Computed values

When Ho2Pt [Pnma] is calculated with r2SCAN, the absorption of a small sphere in water (400 to 700 nm) is 21 μm²/μm³ and the absorption of a small sphere in water (700 to 1350 nm) is 7.5 μm²/μm³.
When HgSnSe [Cmme] is calculated with r²SCAN+rVV10, the absorption of a small sphere in water (400 to 700 nm) is 8.8 μm²/μm³ and the absorption of a small sphere in water (700 to 1350 nm) is 3.7 μm²/μm³.
When ZnAg4Pd5 [P4/mmm, tetragonal] is calculated with r2SCAN, the absorption of a small sphere in water (400 to 700 nm) is 22 μm²/μm³ and the absorption of a small sphere in water (700 to 1350 nm) is 6.4 μm²/μm³.
We ran r2SCAN on ZnIr5Mo4 [P4/mmm, tetragonal] and found that its absorption of a small sphere in water (400 to 700 nm) is 8.3 μm²/μm³ and its absorption of a small sphere in water (700 to 1350 nm) is 3.5 μm²/μm³.
We ran r2SCAN on CuIr2Ru [P4/mmm, tetragonal] and found that its absorption of a small sphere in water (400 to 700 nm) is 7.9 μm²/μm³ and its absorption of a small sphere in water (700 to 1350 nm) is 1.8 μm²/μm³.
We ran r2SCAN on MgCu2K2Se4 [C2/m, monoclinic] and found that its absorption of a small sphere in water (400 to 700 nm) is 7.0 μm²/μm³ and its absorption of a small sphere in water (700 to 1350 nm) is 22 μm²/μm³.
We ran r2SCAN on ZnCu7Si2 [I4/mmm, tetragonal] and found that its absorption of a small sphere in water (400 to 700 nm) is 31 μm²/μm³ and its absorption of a small sphere in water (700 to 1350 nm) is 1.8 μm²/μm³.
When Hf5Ir6Zn [Immm] is calculated with r2SCAN, the absorption of a small sphere in water (400 to 700 nm) is 13 μm²/μm³ and the absorption of a small sphere in water (700 to 1350 nm) is 4.4 μm²/μm³.
When Tm2NiAs2 [P63/mmc] is calculated with r2SCAN, the absorption of a small sphere in water (400 to 700 nm) is 13 μm²/μm³ and the absorption of a small sphere in water (700 to 1350 nm) is 5.1 μm²/μm³.
We ran r²SCAN+rVV10 on RhLa5Se4 [I4/mmm, tetragonal] and found that its absorption of a small sphere in water (400 to 700 nm) is 19 μm²/μm³ and its absorption of a small sphere in water (700 to 1350 nm) is 16 μm²/μm³.
When IrW2B2 [Immm, orthorhombic] is calculated with r2SCAN, the absorption of a small sphere in water (400 to 700 nm) is 11 μm²/μm³ and the absorption of a small sphere in water (700 to 1350 nm) is 3.6 μm²/μm³.
We ran r2SCAN on ZnPd2Zr3 [P4/mmm, tetragonal] and found that its absorption of a small sphere in water (400 to 700 nm) is 24 μm²/μm³ and its absorption of a small sphere in water (700 to 1350 nm) is 4.9 μm²/μm³.
When Zr6SnSb2 [P-62m] is calculated with r2SCAN, the absorption of a small sphere in water (400 to 700 nm) is 17 μm²/μm³ and the absorption of a small sphere in water (700 to 1350 nm) is 3.5 μm²/μm³.
When Zn2Mg9Ba [I4_1/amd, tetragonal] is calculated with r2SCAN, the absorption of a small sphere in water (400 to 700 nm) is 9.8 μm²/μm³ and the absorption of a small sphere in water (700 to 1350 nm) is 2.4 μm²/μm³.
We ran r2SCAN on Nb2Ru4Zn3 [P-3m1] and found that its absorption of a small sphere in water (400 to 700 nm) is 7.3 μm²/μm³ and its absorption of a small sphere in water (700 to 1350 nm) is 2.6 μm²/μm³.
We ran r2SCAN on Sc6As5Te [C2/m] and found that its absorption of a small sphere in water (400 to 700 nm) is 11 μm²/μm³ and its absorption of a small sphere in water (700 to 1350 nm) is 4.4 μm²/μm³.
When SnNiMg14 [Amm2, orthorhombic] is calculated with r2SCAN, the absorption of a small sphere in water (400 to 700 nm) is 6.9 μm²/μm³ and the absorption of a small sphere in water (700 to 1350 nm) is 1.8 μm²/μm³.
We ran r2SCAN on La2MgPd4Al3 [P-4m2] and found that its absorption of a small sphere in water (400 to 700 nm) is 31 μm²/μm³ and its absorption of a small sphere in water (700 to 1350 nm) is 5.0 μm²/μm³.
We ran r2SCAN on Nb2VAuN [P4/mmm] and found that its absorption of a small sphere in water (400 to 700 nm) is 12 μm²/μm³ and its absorption of a small sphere in water (700 to 1350 nm) is 5.1 μm²/μm³.
We ran r2SCAN on La5RuIr2 [Cm] and found that its absorption of a small sphere in water (400 to 700 nm) is 15 μm²/μm³ and its absorption of a small sphere in water (700 to 1350 nm) is 5.4 μm²/μm³.
When Ga2Ni6Ho3 [Im-3m, cubic] is calculated with r2SCAN, the absorption of a small sphere in water (400 to 700 nm) is 18 μm²/μm³ and the absorption of a small sphere in water (700 to 1350 nm) is 4.2 μm²/μm³.
When Ir7Y3Si4 [C2/m, monoclinic] is calculated with r2SCAN, the absorption of a small sphere in water (400 to 700 nm) is 14 μm²/μm³ and the absorption of a small sphere in water (700 to 1350 nm) is 4.5 μm²/μm³.
We ran r2SCAN on InNb3Ti4 [P4/mmm, tetragonal] and found that its absorption of a small sphere in water (400 to 700 nm) is 15 μm²/μm³ and its absorption of a small sphere in water (700 to 1350 nm) is 3.8 μm²/μm³.
We ran r2SCAN on AlGa6Zn [C2/m, monoclinic] and found that its absorption of a small sphere in water (400 to 700 nm) is 3.9 μm²/μm³ and its absorption of a small sphere in water (700 to 1350 nm) is 1.1 μm²/μm³.